{"formula": "ScCo2 intermetallic", "sg": "P63/mmc", "xc": "r²SCAN", "Sc 3d partial density of states at the Fermi level per eV per Sc atom": 0.46, "Co 3d partial density of states at the Fermi level per eV per Co atom": 0.86}
{"formula": "ScMnRu intermetallic", "sg": "Imma", "xc": "r²SCAN", "dNN(Mn–Mn) [angstrom]": 2.50, "minimum Mn–Ru interatomic distance [angstrom]": 2.59, "minimum Sc–Ru interatomic distance [angstrom]": 2.98}
{"formula": "Pd3Cd7", "sg": "Im-3m", "xc": "SevenNet-l3i5 (machine-learned potential)", "arithmetic mean of the Voigt and Reuss shear moduli [GPa]": 10.24, "Hill-averaged Young's modulus [GPa]": 29.18, "elastic stiffness constant C11 [GPa]": 82.21, "elastic stiffness constant C12 [GPa]": 55.67, "elastic stiffness constant C44 [GPa]": 8.61, "νH": 0.425}
{"formula": "Fe2AlO2(BO3)", "sg": "Pbam", "xc": "r2SCAN+U", "average volume per atom [Å^3/atom]": 9.5}
{"formula": "francium thallium aluminum hydride (Fr2TlAlH6)", "sg": "Fm-3m", "xc": "r²SCAN", "formation energy [eV/atom]": -0.16}
{"formula": "MgLu2GeO6", "sg": "R3", "case": "(0001) plane strained biaxially by +1.2%", "xc": "PBEsol", "frequency of the lowest Γ-point optical mode (negative values denote imaginary frequencies) [cm-1]": 119.5, "ε∞ (isotropic average)": 4.216, "long-wavelength refractive index n∞ averaged over polarisation directions": 2.053, "extraordinary minus ordinary refractive index": -0.052}
{"formula": "LaMgPtAl intermetallic", "sg": "Cmc21", "xc": "r²SCAN", "maximum ρλ over the transport axes [×10⁻¹⁶ Ω m²]": 27.4}
{"formula": "Li2CsCl3", "sg": "Immm", "xc": "BEEF-vdW", "remark": "doubtful: the result may have an error that comes from the set-up or the analysis; without LO-TO splitting", "top zone-centre optical mode [cm-1]": 415}
{"formula": "calcium zinc fluoride (CaZn2F6)", "sg": "P-31m", "case": "(10-10) slab, top layer 2 F, then Zn", "xc": "r²SCAN", "E_CBM − ESS (lowest unoccupied surface state) [eV]": 0.16, "isotropic surface stress f (tensile positive) [N/m]": 0.6}
{"formula": "SrPdAl3 intermetallic", "sg": "I4mm", "xc": "HSE06", "average volume per atom [Å^3/atom]": 20.9}
{"formula": "Cu2BeSnSe4", "sg": "I-4", "xc": "HSE06 with spin-orbit coupling where it matters, averaged at 300 K, over all directions", "avg. mh* at the HSE06 level [m0]": 0.72}
{"formula": "Sc4IrAg3", "sg": "P4/mmm", "xc": "r²SCAN", "unscreened plasma frequency [eV]": 5.04, "vF,rms [×10⁵ m/s]": 5.07, "electrical resistivity times electron MFP [×10⁻¹⁶ Ω m²]": 10.4, "minimum unscreened plasma frequency [eV]": 4.98, "maximum plasma energy ħω_p [eV]": 5.08, "figure of merit ρλ along the optimal transport axis [×10⁻¹⁶ Ω m²]": 10.1}
{"formula": "Mg3RhIr2Sn3 intermetallic", "sg": "P-62m", "xc": "r²SCAN", "Vzz at the Sn nucleus [×10²¹ V/m²]": 14.2, "η of the EFG at Sn": 0.32}
{"formula": "sodium tungsten nitride (Na3WN3)", "sg": "Cc", "xc": "r2SCAN shifted to the HSE06 gap", "direct optical absorption onset E_onset at 1 μm⁻¹ [eV]": 3.18, "computed energy difference ΔE (absorption onset minus band gap) [eV]": 0.33, "direct optical absorption onset E_onset at 10 μm⁻¹ [eV]": 3.73, "α at 589 nm (direct transitions only) [per μm]": 0.00, "η_max of an ideal 0.5 μm thick solar cell (direct transitions only) [%]": 3.4}
{"formula": "CuInSi2O6", "sg": "R3", "case": "+1% biaxial strain in the (0001) plane", "xc": "r²SCAN", "remark": "doubtful", "hole eff. mass (directional harmonic avg.) [m0]": 4.261}
{"formula": "Zr2Nb4C3", "sg": "P-3m1", "xc": "r²SCAN", "ρ_calc [g cm⁻³]": 7.260, "average nearest-neighbour interatomic distance [angstrom]": 2.224, "lattice constant a [angstrom]": 3.186, "unit cell dimension c [angstrom]": 15.36, "mean bond length between the Zr site and its 3 nearest neighbours [angstrom]": 2.303}